Calculated properties

Within DFT-LDA, the (010) surface of ZrTiSi2 [P21/m] (7.4 Å film) is found to have a density of states within about 0.2 eV of the Fermi level of 0.579 states/eV per atom.
Mn3SnBi2 [P63/mmc] was studied in r2SCAN meta-GGA, where its density equals 8.40 g/cm³, its energy above competing phases equals 23 meV/atom, its cohesive energy equals 2.94 eV/atom and its states at Fermi level equals 0.31 per eV per atom.
ordered Ge0.9Si0.1 [I-4m2] (shear strain of +2.25% between the [100] and [001] directions) was studied in r²SCAN+rVV10, where its theoretical smallest direct gap equals 0.489 eV.
KZnAs [P-6m2] was studied in r2SCAN meta-GGA, where its density equals 3.76 g/cm³, its energy above competing phases equals 9 meV/atom and its cohesive energy equals 2.33 eV/atom.